Computed values

Calculations on Cs3Mo2Br9 in P63/mmc, #194 with r2SCAN with spin–orbit coupling yield a magnetic anisotropy constant K of 0.0090 MJ/m³.

Calculations on Ni9GaB8 in Cmcm, #63 with revTPSS yield a V/N of 8.4 Å3/atom.

With r²SCAN, we obtain for PdGe2 in Pnnm, #58 an elastic stiffness constant C44 of 25.9 GPa, an elastic stiffness constant C55 of 71.7 GPa and an elastic stiffness constant C66 of 59.6 GPa.

Calculations on chalcopyrite zinc silicon arsenide with r²SCAN yield a V/N of 21.5 Å3/atom.